Calculated properties

Crystal & Symmetry & Theory & Result \\
\hline
RbK₃Cu₄O₄ & Imm2 & GGA-PBEsol & unit cell volume (24 atoms) 519.1 Å³ \\
Be₂SrAs₂ & P3̄m1 & GGA-PBEsol & unit cell volume 93.11 Å³; number of atoms in the cell 5; volume per atom 18.62 Å³ \\
HfSnO₄ & Amm2 & r²SCAN & unit cell volume 1037 Å³; number of atoms in the cell 84 \\
TiRhPtPd & P1̄ & r2SCAN+SOC & unit cell volume (Z = 1) 58.11 Å³ \\